DFT-r2SCAN gives K₂Mn₄S₅ (space group C2/m) a volume of the unit cell of 559.7 Å³ and a number of formula units Z of 2.